Calculated properties

Formula; Theory; Result
Fd-3m Ge(110) on F-43m AlP(110); r2SCAN+rVV10 with HSE06 band edges; "valence band discontinuity ΔE_v (positive if higher in Ge) 1.96 eV; conduction band discontinuity ΔE_c (positive if higher in Ge) 0.36 eV"
cubic Si(111) with a wurtz-stannite Cu2HgSiSe4(010) overlayer; r2SCAN+rVV10 with HSE06 band edges; "valence band discontinuity ΔE_v (positive if higher in Cu2HgSiSe4) -0.832 eV; conduction band discontinuity ΔE_c (positive if higher in Cu2HgSiSe4) -0.908 eV"